PBE+D3(BJ) predicts that AuAlCl$_{4}$ (space group No. 166) has a volume of the unit cell (hexagonal axes, Z = 3) of 380.7 Å³.
PBE gives VTaC$_{2}$ (space group No. 123) a volume of the unit cell of 41.05 Å³ and a number of formula units Z of 1.
r²SCAN predicts that Ag2CdSnTe4 (space group Fmm2) has a volume of the unit cell (Z = 4) of 1086 Å³.
r2SCAN+D3(BJ) gives wurtzite InP (space group No. 186) a volume of the unit cell of 101.5 Å³ and a number of atoms in the cell of 4.
SevenNet-0 (machine-learned potential) gives Pd$_{6}$AlIn (space group No. 225) a volume of the unit cell of 505.0 Å³ and a number of atoms in the cell of 32.
r2SCAN+rVV10 gives Ag2Nb3S6Te (space group Amm2) a volume of the unit cell (Z = 2) of 471.1 Å³.
PBE+D3 gives CsCl (space group No. 216) a volume of the unit cell (8 atoms) of 476.9 Å³ and a volume per atom of 59.62 Å³.
PBE predicts that NbC (space group No. 216) has a volume of the unit cell of 113.1 Å³ and a number of atoms in the cell of 8.
LDA predicts that MnFeNi$_{4}$Ga$_{2}$ (space group No. 123) has a volume of the unit cell (8 atoms) of 88.15 Å³.
MACE-MPA-0 (machine-learned potential) gives CrAu$_{2}$ (space group No. 139) a volume of the unit cell of 103.8 Å³ and a number of formula units Z of 2.
PBEsol gives wurtzite CdS (space group No. 186) a volume of the unit cell of 99.48 Å³ and a number of formula units Z of 2.
HSEsol predicts that AgTaWMo (space group No. 47) has a volume of the unit cell of 64.47 Å³, a number of atoms in the cell of 4 and a volume per atom of 16.12 Å³.